Q: What does r²SCAN give for BaMg2Si2O7 (space group C2/c) (at 300 K)?
A: The median heat-carrier speed is 2.9 km s⁻¹.

Task: estimate the r²SCAN result for FeNi2Au (space group Cmcm).
Answer: unsigned degree of spin polarisation at EF 49 %

Task: estimate the r²SCAN result for ScCuAu2 (space group Pmmn).
Answer: product of resistivity and electron mean free path along the least favourable axis 17.0 ×10⁻¹⁶ Ω m²

Task: estimate the r²SCAN result for TaCrFe4 (space group P-3m1).
Answer: magnitude of the Cr quadrupole coupling constant 3.82 MHz and highest NQR transition frequency for Cr 1.91 MHz

Q: What does HSEsol give for Cu3Al (space group Pmm2)?
A: The calculated band-gap energy is 0.0 eV.

Q: What does PBEsol give for the (110) face of ordered TaW0.5Mo0.5 (space group P4/mmm) (6.8 Å film)?
A: The surface energy per unit area is 3.2 J/m^2.

Task: estimate the MACE-MPA-0 (machine-learned potential) result for RuPd3Ge2Si2 (space group P4mm) (+0.75% biaxial strain in the (001) plane).
Answer: E_strained − E_unstrained 0.936 meV/atom and half-trace of the in-plane stress tensor (compression negative) 1.341 GPa

Q: What does r²SCAN+U give for Mg6VO8 (space group Fm-3m)?
A: The EFG Vzz (Mg) is 0.54 ×10²¹ V/m², the Mg-site field-gradient asymmetry parameter is 0.33, the magnitude of the Mg quadrupole coupling constant is 2.58 MHz, the highest NQR transition frequency for Mg is 0.757 MHz, the EFG Vzz (V) is 10.5 ×10²¹ V/m² and the V-site field-gradient asymmetry parameter is 0.19.